Calculations on holes in CaYCuTe3 in P21/m with HSE06 + SOC yield an absolute Seebeck coefficient S(T = 600 K) at doping level N = 1e+18 cm⁻³ of 566 μV/K, an absolute Seebeck coefficient S(T = 600 K) at doping level N = 1e+19 cm⁻³ of 371 μV/K, an absolute Seebeck coefficient S(T = 600 K) at doping level N = 1e+20 cm⁻³ of 192 μV/K and an absolute Seebeck coefficient S(T = 600 K) at doping level N = 1e+21 cm⁻³ of 50 μV/K.
Calculations on holes in SrCeO3 in Pnma with HSE06 + SOC yield an absolute Seebeck coefficient S(T = 600 K) at doping level N = 1e+18 cm⁻³ of 788 μV/K, an absolute Seebeck coefficient S(T = 600 K) at doping level N = 1e+19 cm⁻³ of 589 μV/K, an absolute Seebeck coefficient S(T = 600 K) at doping level N = 1e+20 cm⁻³ of 392 μV/K and an absolute Seebeck coefficient S(T = 600 K) at doping level N = 1e+21 cm⁻³ of 202 μV/K.